Computed values

Task: estimate the a search for hops corrected in HSE06 (with a learned potential, which alone relaxed some or all structures) result for DyPaO4 (P4/mmm, no. 123).
Answer: HSE06-calculated migration energy Em of Cu_i along the easiest route 2.22 eV

Task: estimate the PBEsol result for Ag incorporated on the Pd sublattice in BaPdZn2 (Cmcm, no. 63) (1 out of 8).
Answer: average DOS within approximately ±0.4 eV of the Fermi level 0.479 states/eV per atom

Q: What does r2SCAN with HSE06 band edges give for P incorporated on the Si sublattice in hexagonal CrSi2 (remark: further charges may be stable)?
A: The charge-state transition level (+/0) referenced to the VBM is 1.37 eV and the charge-state transition level (+/0) under the CBM is 0.00 eV.

Q: What does r2SCAN give for TaNb2Si6 (P1, no. 1)?
A: The ρ_calc is 6.808 g/cm^3, the avg. NN distance rNN is 2.571 Å, the lattice parameter along the a axis is 4.788 Å, the length of lattice vector b is 8.132 Å and the unit cell dimension c is 8.133 Å.